compound  space group  case  method  result
BaPt2Cd4  P42/mnm  Hg substituting for Cd, 1 in 16  HSE06 hybrid DFT  DOS within ~0.4 eV of E_F 0.314 states/eV per atom
Mg8In  I4/mmm, tetragonal  neutral O in an interstitial position (O_i), 27-atom cell  DFT-LDA  DOS within ~0.4 eV of E_F 0.413 states/eV per atom
InB2N2P  P3m1, trigonal  -  r2SCAN+D3(BJ)-ATM  DOS within ~0.4 eV of E_F 0.188 states/eV per atom
Ga3PSb2  P3m1  -  DFT-LDA  DOS within ~0.4 eV of E_F 0.061 states/eV per atom
Sc5Hf3N8  R-3m, rhombohedral  -  DFT (PBEsol)  DOS within ~0.4 eV of E_F 0.200 states/eV per atom
Hf2MoC3  C2/m, monoclinic  -  r2SCAN meta-GGA  DOS within ~0.4 eV of E_F 0.224 states/eV per atom; maximum phonon frequency at Γ (simulation cell) 694.9 cm-1
NbW4Mo5  P4/mmm, tetragonal  neutral Mo-on-Nb antisite (MoNb), 40-atom cell  vdW-DF2  DOS within ~0.4 eV of E_F 0.550 states/eV per atom
Sr3Ca3Pt3Ag2Au  C2, monoclinic  -  N12  DOS within ~0.4 eV of E_F 0.421 states/eV per atom
B2 VRu  -  Ge substitutional on vanadium (Ge_V), 12.5% Ge  r2SCAN meta-GGA  DOS within ~0.4 eV of E_F 1.269 states/eV per atom
CrMo2Si  Ama2  -  r2SCAN meta-GGA  DOS within ~0.4 eV of E_F 0.555 states/eV per atom; maximum phonon frequency at Γ (simulation cell) 386.6 cm-1; formation energy referenced to the Pm-3n phases of Mo3Si and Cr3Si 53.05 meV atom⁻¹
In3SbS2  Fmmm, orthorhombic  -  WC  DOS within ~0.4 eV of E_F 0.320 states/eV per atom
RhCo4  P-6m2, hexagonal  -  BLYP  DOS within ~0.4 eV of E_F 1.140 states/eV per atom; spin polarization around the Fermi energy -29.45 %; maximum local spin moment 1.770 μ_B
Mn2FePtNi8  Cm, monoclinic  -  BEEF-vdW  DOS within ~0.4 eV of E_F 0.818 states/eV per atom; spin polarization around the Fermi energy -16.66 %; maximum local spin moment 3.336 μ_B
Mg2PtRhCu4  I4/mmm, tetragonal  -  DFT-LDA  DOS within ~0.4 eV of E_F 0.342 states/eV per atom; maximum phonon frequency at Γ (simulation cell) 357.3 cm-1
CaMg3Bi3  R-3, rhombohedral  -  HSE06 hybrid DFT  DOS within ~0.4 eV of E_F 0.440 states/eV per atom
YFe4Cu3O12  Im-3  spins up-up-down-down  AM05  DOS within ~0.4 eV of E_F 0.684 states/eV per atom; maximum local spin moment 1.566 μ_B
Cr4Mn6AlIn  P4/mmm, tetragonal  1 + 1 superlattice  DFT (PBEsol)  DOS within ~0.4 eV of E_F 0.968 states/eV per atom
SrPtSiGe2  Fmm2, orthorhombic  -  r2SCAN meta-GGA  DOS within ~0.4 eV of E_F 0.312 states/eV per atom; maximum phonon frequency at Γ (simulation cell) 336.0 cm-1; formation energy referenced to the I4mm phases of SrPtGe3 and SrPtSi3 8.571 meV atom⁻¹
MgPd2Cu  P4/mmm  neutral Cu-on-Pd antisite, 32-atom cell  DFT (PBEsol)  DOS within ~0.4 eV of E_F 0.289 states/eV per atom
HfTi2PdNi3As4  Pm, monoclinic  -  r2SCAN meta-GGA  DOS within ~0.4 eV of E_F 0.361 states/eV per atom; polycrystalline shear modulus in the Voigt-Reuss-Hill approximation 65.74 GPa; E_VRH 171.6 GPa; isotropic Poisson ratio (VRH) 0.305; isotropic aggregate V_P 5.306 km s⁻¹; transverse sound velocity v_t of the polycrystalline aggregate 2.811 km s⁻¹
Fe3Co4NiB4  Amm2, orthorhombic  -  HSE03  DOS within ~0.4 eV of E_F 0.335 states/eV per atom; spin polarization around the Fermi energy -32.29 %; maximum local spin moment 2.882 μ_B
CdAg11Al20  I-4m2, tetragonal  -  WC  DOS within ~0.4 eV of E_F 0.369 states/eV per atom
La3Pd8Cu  Cm  neutral La vacancy (next to 4 La and 12 Pd), 36-atom cell  DFT (PBEsol)  DOS within ~0.4 eV of E_F 0.513 states/eV per atom
Hf2ZrN2  C2/m  -  r2SCAN meta-GGA  DOS within ~0.4 eV of E_F 0.350 states/eV per atom